Nb₂VSe₆S₃ (P2₁/m) / r2SCAN+D4 / unit cell volume (24 atoms) 493.9 Å³
LaOs4Sb12 (Im-3) / DFT (r2SCAN) / unit cell volume (34 atoms) 821.8 Å³ / volume per atom 24.17 Å³
FePt₃Ni₂ intermetallic (Cmmm) / EAM (force field) / unit cell volume (12 atoms) 152.2 Å³
vanadium iron oxide (VFeO₃) (R3c) / HSE03 / unit cell volume (hexagonal axes) 306.9 Å³ / number of formula units Z 6 / volume per atom 10.23 Å³
beryllium mercury zinc selenide (Be₂HgZnSe₄) (P3m1) / DFT (PBEsol) / unit cell volume 167.3 Å³ / number of formula units Z 1
rubidium copper oxide (Rb₃CuO₂) (P4₁2₁2) / hybrid DFT (HSE06) / unit cell volume 581.0 Å³ / number of formula units Z 4
Co₂CuAl intermetallic (P-6m2) / WC / unit cell volume 45.58 Å³ / number of atoms in the cell 4
ZrCuAl₂ intermetallic (R-3m) / DFT (r2SCAN) / unit cell volume (hexagonal axes) 576.4 Å³ / number of formula units Z 9
palladium nickel germanide (PdNiGe₂) (P2₁/m) / BEEF-vdW / unit cell volume (Z = 2) 123.8 Å³
Ga₂Al₂TeS₃Se₂ (P1) / DFT (r2SCAN) / unit cell volume (10 atoms) 250.8 Å³
La2Rh4IrAs3 (P-4m2) / MACE-MPA-0 (machine-learned potential) / unit cell volume 188.7 Å³ / number of formula units Z 1
alpha-GeS / DFT (r2SCAN) / unit cell volume (Z = 4) 176.9 Å³
lead silver tin sulfide (PbAg₂SnS₄) (Imma) / PET-MAD-S 1.6 (machine-learned potential) / unit cell volume 688.9 Å³ / number of formula units Z 4
In₃B₂As₂Sb₃ (R3m) / DFT (PBEsol) / unit cell volume (hexagonal axes) 762.4 Å³ / number of formula units Z 3
Na₂SO₃ (P-3) / PET-OMATPES (a learned potential that was trained on r2SCAN), at its own relaxed structure and not DFT's / unit cell volume 153.2 Å³ / number of atoms in the cell 12 / volume per atom 12.77 Å³
Sc₂Pd₂Ga intermetallic (C2/c) / DFT (r2SCAN) / unit cell volume 356.4 Å³ / number of atoms in the cell 20